DFT-r2SCAN run on Co₃Ni₄ intermetallic [I4/mmm] finished: Bader volume averaged over Co sites = 10.4 Å³, Bader volume averaged over Ni sites = 10.7 Å³
r2SCAN+rVV10 run on C₁₄H₁₄N₂S₃ [P-1] finished: Bader volume averaged over C sites = 10.5 Å³, Bader volume averaged over H sites = 6.1 Å³, Bader volume averaged over N sites = 13.7 Å³, Bader volume averaged over S sites = 27.3 Å³
DFT-r2SCAN run on Ba3Ti3O6(BO3)2 [P-62m] finished: Bader volume averaged over Ba sites = 22.4 Å³, Bader volume averaged over Ti sites = 6.9 Å³, Bader volume averaged over B sites = 1.7 Å³, Bader volume averaged over O sites = 13.7 Å³
r2SCAN+rVV10 run on C₁₆H₁₆BrNO₅ [P2₁] finished: Bader volume averaged over C sites = 8.9 Å³, Bader volume averaged over H sites = 5.9 Å³, Bader volume averaged over O sites = 15.0 Å³, Bader volume averaged over N sites = 13.8 Å³, Bader volume averaged over Br sites = 37.1 Å³
r2SCAN+rVV10 run on Ba₄AsI₅ [C2/m] finished: Bader volume averaged over Ba sites = 29.9 Å³, Bader volume averaged over As sites = 49.7 Å³, Bader volume averaged over I sites = 58.5 Å³
DFT-r2SCAN run on Ca₆Ag₂Ga intermetallic [Fmmm] finished: Bader volume averaged over Ca sites = 19.7 Å³, Bader volume averaged over Ag sites = 54.0 Å³, Bader volume averaged over Ga sites = 49.8 Å³
r2SCAN+rVV10 run on Cs5Au2HCl [Cmcm] finished: Bader volume averaged over Cs sites = 39.4 Å³, Bader volume averaged over Au sites = 48.6 Å³, Bader volume averaged over H sites = 18.8 Å³, Bader volume averaged over Cl sites = 36.5 Å³
DFT-r2SCAN run on ScTaAl₂ intermetallic [Pmmm] finished: Bader volume averaged over Sc sites = 12.2 Å³, Bader volume averaged over Ta sites = 21.8 Å³, Bader volume averaged over Al sites = 18.4 Å³